DFT results

formula, symmetry, theory, result
CrN2Nb, #123, PET-OMat-S (machine-learned potential), unit cell volume 40.56 Å³; number of formula units Z 1
Mo2NiPtTi8, #139, MACE-MPA-0 (machine-learned potential), unit cell volume (24 atoms) 380.4 Å³
ZrTi2GeO8, Cmmm, HSE06, unit cell volume 255.7 Å³; number of atoms in the cell 24; volume per atom 10.65 Å³
Hf5Sc, #189, vdW-DF, unit cell volume 138.1 Å³; number of atoms in the cell 6